Formula & Symmetry & measured & Method & Result \\
\hline
Au4SiP8 & I41/a & - & r2SCAN meta-GGA & shear modulus 45.3 GPa; Young's modulus E 114 GPa; Poisson's ratio σ 0.26; ρ_calc 7.16 g/cm3; bulk modulus B 74.6 GPa; universal anisotropy index A^U 0.70 \\
Pt & - & shear modulus 64 GPa (approximate, depends on sample preparation), Young's modulus 170 GPa (fcc) & DFT (PBEsol) & shear modulus 63 GPa; Young's modulus E 177 GPa \\
Hg4Cd5Se4S5 & C222 & - & r2SCAN+rVV10 & shear modulus 14 GPa; Young's modulus E 39 GPa \\
AgScTe2O8 & Cmmm & - & r2SCAN meta-GGA & shear modulus 54.4 GPa; Young's modulus E 145 GPa; Poisson's ratio σ 0.34; ρ_calc 5.89 g/cm3; bulk modulus B 136 GPa; universal anisotropy index A^U 4.5 \\